Simulation summary

We ran GGA-PBEsol on Co₃Cu₂ (P3̄m1) and found that its unit cell volume is 107.2 Å³, its number of formula units Z is 2 and its volume per atom is 10.72 Å³.
We ran rev-vdW-DF2 on Ge2Te3 (P-31m) and found that its unit cell volume is 295.0 Å³ and its number of formula units Z is 2.
When BiB₂Se₆ (P2/c) is calculated with r2SCAN+rVV10, the unit cell volume is 1035 Å³ and the number of formula units Z is 4.
When RbMgHBr2 (Pmmm) is calculated with DFT-LDA, the unit cell volume is 115.5 Å³, the number of formula units Z is 1 and the volume per atom is 23.11 Å³.
When GaAlAsSb (P3m1) is calculated with PBE+D4, the unit cell volume is 102.4 Å³ and the number of atoms in the cell is 4.
We ran MACE-MPA-0 (machine-learned potential) on Al₄B₄N₅As₃ (P3m1) and found that its unit cell volume (Z = 1) is 192.1 Å³.
We ran r2SCAN meta-GGA on Cs₂ZrBrCl₅ (Cm) and found that its unit cell volume (Z = 2) is 582.8 Å³.
We ran HSE06 hybrid DFT on CsK₄CuBi₂ (R3̄m) and found that its unit cell volume (hexagonal axes) is 959.4 Å³ and its number of atoms in the cell is 24.
We ran PET-OMat-S (machine-learned potential) on Sc₄Mn₅RuSn₂ (C2/m) and found that its unit cell volume is 405.8 Å³, its number of formula units Z is 2 and its volume per atom is 16.91 Å³.
When AgC₂Se₂O₆F₆ (P1̄) is calculated with HSE06+D3(BJ), the unit cell volume is 260.8 Å³, the number of atoms in the cell is 17 and the volume per atom is 15.34 Å³.
When HfZr2C2N (P3m1) is calculated with GGA-PBEsol, the unit cell volume (6 atoms) is 73.81 Å³.
When CdHg₃S₄ (I4̄2m) is calculated with r2SCAN meta-GGA, the unit cell volume is 415.8 Å³, the number of atoms in the cell is 16 and the volume per atom is 25.99 Å³.
We ran r2SCAN meta-GGA on Rh2MnSi (Fm-3m) and found that its unit cell volume (16 atoms) is 210.4 Å³.
We ran r2SCAN meta-GGA on Hf₃Al (Pm3̄m) and found that its unit cell volume (4 atoms) is 80.60 Å³.
We ran HSE06 hybrid DFT on LiMg₂Si (Fm3̄m) and found that its unit cell volume is 286.7 Å³ and its number of atoms in the cell is 16.
We ran SevenNet-l3i5 (machine-learned potential) on RuCo (R-3m) (remark: not the ground state) and found that its unit cell volume (hexagonal axes, 6 atoms) is 74.98 Å³.
We ran r2SCAN meta-GGA on C14 GdRu₂ and found that its unit cell volume is 214.8 Å³ and its number of atoms in the cell is 12.
When LaCo₂Si (R3̄m) is calculated with MACE-MPA-0 (machine-learned potential), the unit cell volume (hexagonal axes) is 212.7 Å³, the number of atoms in the cell is 12 and the volume per atom is 17.73 Å³.
When ThRu₂Si₂ (P4/nmm) is calculated with r2SCAN meta-GGA, the unit cell volume (10 atoms) is 172.4 Å³ and the volume per atom is 17.24 Å³.
When MgZn₅Se₆ (Cm) is calculated with MACE-MPA-0 (machine-learned potential), the unit cell volume (24 atoms) is 584.6 Å³.
When 2H-SnS2 (P-3m1) is calculated with MACE-MPA-0+D3(BJ) (machine-learned potential), the unit cell volume is 66.60 Å³ and the number of atoms in the cell is 3.
When TlScInO₂ (R3̄m) is calculated with r2SCAN meta-GGA, the unit cell volume (hexagonal axes, 30 atoms) is 537.0 Å³ and the volume per atom is 17.90 Å³.
When MgLa₃Ru (Pm3̄m) is calculated with AM05, the unit cell volume is 164.9 Å³ and the number of atoms in the cell is 5.
When Mg₂CdHg₄Te₇ (R3m) is calculated with r2SCAN meta-GGA, the unit cell volume (hexagonal axes, 42 atoms) is 1469 Å³.